{"formula": "Ag6Pd6Sr", "sg": "Immm", "xc": "r2SCAN", "nearest neighbours (Pd–Pd) [Å]": 2.67, "nearest neighbours (Pd–Ag) [Å]": 2.71, "nearest neighbours (Ag–Ag) [Å]": 2.73, "nearest neighbours (Sr–Ag) [Å]": 3.26}
{"formula": "Cr3GaZn2Se8", "sg": "R-3m", "xc": "r2SCAN", "nearest neighbours (Zn–Se) [Å]": 2.45, "nearest neighbours (Cr–Se) [Å]": 2.54, "nearest neighbours (Ga–Se) [Å]": 2.57}
{"formula": "Nb2Cr4Ge3C3", "sg": "C2/c", "xc": "r2SCAN", "nearest neighbours (Cr–C) [Å]": 2.03, "nearest neighbours (Nb–C) [Å]": 2.16, "nearest neighbours (Cr–Ge) [Å]": 2.60}
{"formula": "Ga2Ir4CrSc", "sg": "P4/mmm", "xc": "r2SCAN", "nearest neighbours (Cr–Ir) [Å]": 2.60, "nearest neighbours (Ir–Ga) [Å]": 2.60, "nearest neighbours (Sc–Ir) [Å]": 2.73}